Calculated properties

Within r²SCAN+rVV10, MnTi2Te6 [No. 12] is found to have a V_zz(Mn) of 1.59 ×10²¹ V/m², an asymmetry parameter η of the Mn EFG tensor of 0.38, a Mn quadrupolar coupling magnitude of 12.7 MHz, a highest-frequency Mn NQR line of 3.71 MHz, a V_zz(Ti) of -2.09 ×10²¹ V/m² and an asymmetry parameter η of the Ti EFG tensor of 0.48.

Within r²SCAN, Sr2Ca3Si4 [No. 14] is found to have a V_zz(Sr) of 6.18 ×10²¹ V/m², an asymmetry parameter η of the Sr EFG tensor of 0.36, a Sr quadrupolar coupling magnitude of 45.6 MHz and a highest-frequency Sr NQR line of 7.52 MHz.

antimony thiophosphate [No. 11] was studied in r²SCAN+rVV10, where its V_zz(Sb) equals -17.5 ×10²¹ V/m², its asymmetry parameter η of the Sb EFG tensor equals 0.25, its Sb quadrupolar coupling magnitude equals 230 MHz, its highest-frequency Sb NQR line equals 68.2 MHz, its V_zz(P) equals 1.60 ×10²¹ V/m² and its asymmetry parameter η of the P EFG tensor equals 0.19.

CsAgMnCl6 [P312] was studied in r²SCAN+U+rVV10, where its V_zz(Cs) equals -6.88 ×10²¹ V/m², its asymmetry parameter η of the Cs EFG tensor equals 0.00, its Cs quadrupolar coupling magnitude equals 0.571 MHz, its highest-frequency Cs NQR line equals 0.122 MHz, its V_zz(Ag) equals 1.51 ×10²¹ V/m² and its asymmetry parameter η of the Ag EFG tensor equals 0.00.

Ti6AgIn5 [No. 65] was studied in r²SCAN, where its V_zz(Ag) equals -8.99 ×10²¹ V/m² and its asymmetry parameter η of the Ag EFG tensor equals 0.05.

RbTlCoI4 [No. 11] was studied in r²SCAN+U+rVV10, where its V_zz(Co) equals 0.98 ×10²¹ V/m², its asymmetry parameter η of the Co EFG tensor equals 0.81, its Co quadrupolar coupling magnitude equals 9.94 MHz and its highest-frequency Co NQR line equals 1.98 MHz.

Ba3Y2MoO9 [No. 71] was studied in r²SCAN, where its V_zz(Mo) equals 2.39 ×10²¹ V/m², its asymmetry parameter η of the Mo EFG tensor equals 0.66, its Mo quadrupolar coupling magnitude equals 1.27 MHz and its highest-frequency Mo NQR line equals 0.357 MHz.

Cs2ZnTiS4 [No. 70] was studied in r²SCAN+rVV10, where its V_zz(S) equals 5.53 ×10²¹ V/m², its asymmetry parameter η of the S EFG tensor equals 0.10, its S quadrupolar coupling magnitude equals 9.29 MHz and its highest-frequency S NQR line equals 4.65 MHz.

Within r²SCAN, Ca4SnS5 [No. 139] is found to have a V_zz(Sn) of 5.98 ×10²¹ V/m² and an asymmetry parameter η of the Sn EFG tensor of 0.00.

Ba5P2O2 [Fmmm] was studied in r²SCAN+rVV10, where its V_zz(P) equals -1.55 ×10²¹ V/m² and its asymmetry parameter η of the P EFG tensor equals 0.15.

BaOsH9 [No. 194] was studied in r²SCAN, where its V_zz(Ba) equals -7.24 ×10²¹ V/m², its asymmetry parameter η of the Ba EFG tensor equals 0.00, its Ba quadrupolar coupling magnitude equals 41.3 MHz and its highest-frequency Ba NQR line equals 20.7 MHz.

Ti3O5F [P-1] was studied in r²SCAN+U, where its V_zz(F) equals -6.91 ×10²¹ V/m² and its asymmetry parameter η of the F EFG tensor equals 0.49.

La2Rh3Ge5 [No. 72] was studied in r²SCAN, where its V_zz(La) equals -2.31 ×10²¹ V/m², its asymmetry parameter η of the La EFG tensor equals 0.63, its La quadrupolar coupling magnitude equals 11.5 MHz and its highest-frequency La NQR line equals 2.36 MHz.

Within r²SCAN, SrAg2Zn4 [No. 139] is found to have a V_zz(Sr) of -1.20 ×10²¹ V/m², an asymmetry parameter η of the Sr EFG tensor of 0.00, a Sr quadrupolar coupling magnitude of 8.85 MHz, a highest-frequency Sr NQR line of 1.47 MHz, a V_zz(Ag) of -3.03 ×10²¹ V/m² and an asymmetry parameter η of the Ag EFG tensor of 0.00.

Within r²SCAN, Y2ScMgC [P4/mmm] is found to have a V_zz(Y) of -18.6 ×10²¹ V/m², an asymmetry parameter η of the Y EFG tensor of 0.11, a V_zz(Sc) of -12.5 ×10²¹ V/m², an asymmetry parameter η of the Sc EFG tensor of 0.00, a Sc quadrupolar coupling magnitude of 66.4 MHz and a highest-frequency Sc NQR line of 14.2 MHz.

KLiPuO3 [P21/m] was studied in r²SCAN+U, where its V_zz(K) equals -1.99 ×10²¹ V/m², its asymmetry parameter η of the K EFG tensor equals 0.06, its K quadrupolar coupling magnitude equals 2.90 MHz, its highest-frequency K NQR line equals 1.45 MHz, its V_zz(Li) equals 0.107 ×10²¹ V/m² and its asymmetry parameter η of the Li EFG tensor equals 0.60.

Ba2CoUO6 [No. 225] was studied in r²SCAN+U, where its V_zz(Ba) equals 0.38 ×10²¹ V/m², its asymmetry parameter η of the Ba EFG tensor equals 0.01, its Ba quadrupolar coupling magnitude equals 2.17 MHz, its highest-frequency Ba NQR line equals 1.09 MHz, its V_zz(Co) equals 9.65 ×10²¹ V/m² and its asymmetry parameter η of the Co EFG tensor equals 0.00.

La3TeS2 [No. 164] was studied in r²SCAN+rVV10, where its V_zz(Te) equals 3.63 ×10²¹ V/m², its asymmetry parameter η of the Te EFG tensor equals 0.00, its V_zz(S) equals -0.29 ×10²¹ V/m², its asymmetry parameter η of the S EFG tensor equals 0.00, its S quadrupolar coupling magnitude equals 0.489 MHz and its highest-frequency S NQR line equals 0.244 MHz.

HfTi2NiPd3As4 [No. 6] was studied in r²SCAN, where its V_zz(Hf) equals -10.9 ×10²¹ V/m², its asymmetry parameter η of the Hf EFG tensor equals 0.91, its Hf quadrupolar coupling magnitude equals 890 MHz, its highest-frequency Hf NQR line equals 174 MHz, its V_zz(Ni) equals -0.92 ×10²¹ V/m² and its asymmetry parameter η of the Ni EFG tensor equals 0.74.

Within r²SCAN, Hf2NiPt5 [No. 55] is found to have a V_zz(Hf) of -3.37 ×10²¹ V/m², an asymmetry parameter η of the Hf EFG tensor of 0.15, a Hf quadrupolar coupling magnitude of 275 MHz, a highest-frequency Hf NQR line of 58.7 MHz, a V_zz(Ni) of -2.22 ×10²¹ V/m² and an asymmetry parameter η of the Ni EFG tensor of 0.11.

Tl3Cu3Ta2S8 [No. 5] was studied in r²SCAN+rVV10, where its V_zz(Ta) equals -11.6 ×10²¹ V/m², its asymmetry parameter η of the Ta EFG tensor equals 0.91, its Ta quadrupolar coupling magnitude equals 892 MHz and its highest-frequency Ta NQR line equals 174 MHz.

Within r²SCAN+rVV10, Sr8P5Cl [I-4] is found to have a V_zz(Cl) of 0.33 ×10²¹ V/m², an asymmetry parameter η of the Cl EFG tensor of 0.00, a Cl quadrupolar coupling magnitude of 0.661 MHz and a highest-frequency Cl NQR line of 0.331 MHz.

La2Si [No. 62] was studied in r²SCAN, where its V_zz(Si) equals -1.08 ×10²¹ V/m² and its asymmetry parameter η of the Si EFG tensor equals 0.86.

ScCr2S4 [No. 74] was studied in r²SCAN, where its V_zz(Sc) equals -0.93 ×10²¹ V/m², its asymmetry parameter η of the Sc EFG tensor equals 0.35, its Sc quadrupolar coupling magnitude equals 4.97 MHz and its highest-frequency Sc NQR line equals 1.05 MHz.

SrNiAs [No. 187] was studied in r²SCAN, where its V_zz(Sr) equals -4.06 ×10²¹ V/m², its asymmetry parameter η of the Sr EFG tensor equals 0.00, its Sr quadrupolar coupling magnitude equals 30.0 MHz, its highest-frequency Sr NQR line equals 4.99 MHz, its V_zz(Ni) equals 0.76 ×10²¹ V/m² and its asymmetry parameter η of the Ni EFG tensor equals 0.00.

Within r²SCAN, Ru2ZrSn [No. 123] is found to have a V_zz(Ru) of -3.35 ×10²¹ V/m², an asymmetry parameter η of the Ru EFG tensor of 0.67, a Ru quadrupolar coupling magnitude of 37.3 MHz, a highest-frequency Ru NQR line of 10.4 MHz, a V_zz(Zr) of -2.14 ×10²¹ V/m² and an asymmetry parameter η of the Zr EFG tensor of 0.00.

KCuHfSe2S [No. 63] was studied in r²SCAN, where its V_zz(Se) equals 5.61 ×10²¹ V/m², its asymmetry parameter η of the Se EFG tensor equals 0.54, its V_zz(S) equals -2.11 ×10²¹ V/m², its asymmetry parameter η of the S EFG tensor equals 0.81, its S quadrupolar coupling magnitude equals 3.55 MHz and its highest-frequency S NQR line equals 1.96 MHz.

Y7Ru2Bi2 [No. 44] was studied in r²SCAN, where its V_zz(Ru) equals -6.53 ×10²¹ V/m², its asymmetry parameter η of the Ru EFG tensor equals 0.67, its Ru quadrupolar coupling magnitude equals 72.7 MHz and its highest-frequency Ru NQR line equals 20.3 MHz.

YSc2Sn [No. 123] was studied in r²SCAN, where its V_zz(Sn) equals 3.95 ×10²¹ V/m² and its asymmetry parameter η of the Sn EFG tensor equals 0.00.

Within r²SCAN, BaPtZn3 [No. 74] is found to have a V_zz(Ba) of -3.38 ×10²¹ V/m², an asymmetry parameter η of the Ba EFG tensor of 0.70, a Ba quadrupolar coupling magnitude of 19.3 MHz and a highest-frequency Ba NQR line of 10.4 MHz.

Within r²SCAN, Sc2WIr5B2 [P4/mbm] is found to have a V_zz(Sc) of 1.18 ×10²¹ V/m², an asymmetry parameter η of the Sc EFG tensor of 0.16, a Sc quadrupolar coupling magnitude of 6.28 MHz, a highest-frequency Sc NQR line of 1.34 MHz, a V_zz(W) of 4.08 ×10²¹ V/m² and an asymmetry parameter η of the W EFG tensor of 0.00.

Within r²SCAN, Y8C3NSe3 [No. 166] is found to have a V_zz(C) of 0.36 ×10²¹ V/m², an asymmetry parameter η of the C EFG tensor of 0.50, a V_zz(N) of 0.08 ×10²¹ V/m², an asymmetry parameter η of the N EFG tensor of 0.00, a N quadrupolar coupling magnitude of 0.042 MHz and a highest-frequency N NQR line of 0.031 MHz.